First-principles data

DFT-PBEsol gives Au2InSn4 (R-3m) a conventional cell volume (hexagonal axes) of 528.7 Å³ and a number of atoms in the cell of 21.
DFT-PBEsol predicts that KBa4O5 (Immm) has a conventional cell volume (20 atoms) of 404.6 Å³.
vdW-DF2 gives spinel Sn3N4 a conventional cell volume of 816.5 Å³ and a number of atoms in the cell of 56.
HSEsol predicts that PtIr2Cu (P4/mmm) has a conventional cell volume (4 atoms) of 53.87 Å³ and a volume per atom of 13.47 Å³.
r2SCAN+rVV10 predicts that Sb4As3Se (Pm) has a conventional cell volume of 205.4 Å³ and a number of formula units Z of 1.
DFT-PBEsol predicts that InGa5ScN7 (R3m) has a conventional cell volume (hexagonal axes, 42 atoms) of 517.9 Å³ and a volume per atom of 12.33 Å³.
SevenNet-l3i5 (machine-learned potential) predicts that Rh3PtCu3 (R3m) has a conventional cell volume (hexagonal axes) of 287.6 Å³ and a number of formula units Z of 3.
DFT-PBEsol predicts that SnGe5Se12 (C2) has a conventional cell volume of 1060 Å³ and a number of formula units Z of 2.
DFT-PBE gives ScInN2 (R-3m) a conventional cell volume (hexagonal axes, 12 atoms) of 147.0 Å³.
DFT-HSE06 predicts that LiNbO3-type MgTiO3 (R3c) has a conventional cell volume (hexagonal axes) of 303.7 Å³, a number of atoms in the cell of 30 and a volume per atom of 10.12 Å³.
DFT-PBEsol gives Ti3ZnN (R-3m) a conventional cell volume (hexagonal axes) of 200.5 Å³, a number of formula units Z of 3 and a volume per atom of 13.37 Å³.
DFT-r2SCAN gives Cu2HfSTe2 (C2/m) a conventional cell volume of 557.2 Å³ and a number of formula units Z of 4.
MACE-MPA-0 (machine-learned potential) gives ZnCd2O3 (Cc) a conventional cell volume of 366.3 Å³ and a number of atoms in the cell of 24.
RPBE predicts that cubic CoSe2 has a conventional cell volume of 206.9 Å³ and a number of formula units Z of 4.
DFT (LDA) predicts that Ti4AlSnC2 (P-6m2) has a conventional cell volume (8 atoms) of 109.5 Å³ and a volume per atom of 13.69 Å³.
DFT-r2SCAN gives FrRb2Br3 (P-3m1) a conventional cell volume (6 atoms) of 268.9 Å³ and a volume per atom of 44.82 Å³.
PET-OMat-S (machine-learned potential) gives Mg4CuAl (I422) a conventional cell volume of 235.3 Å³ and a number of atoms in the cell of 12.
optB88-vdW gives MnP-type PdGe (Pnma) a conventional cell volume (Z = 4) of 137.1 Å³.
r2SCAN+rVV10 predicts that RbGaSe2 (C2/c) has a conventional cell volume of 493.9 Å³ and a number of atoms in the cell of 16.
DFT-r2SCAN predicts that TiCuAl (P-62m) has a conventional cell volume of 130.0 Å³ and a number of atoms in the cell of 9.
DFT-r2SCAN gives BaCaBeN2 (Cmcm) a conventional cell volume (Z = 4) of 352.7 Å³.
DFT-PBEsol gives SrCuAgSnSSe3 (P1) a conventional cell volume (8 atoms) of 194.0 Å³.
PBE+D3(BJ) predicts that CsCl-type LiAu (Pm-3m) has a conventional cell volume (Z = 1) of 28.65 Å³.
r2SCAN+U gives LiCuCoF6 (Pc) a conventional cell volume of 191.3 Å³ and a number of formula units Z of 2.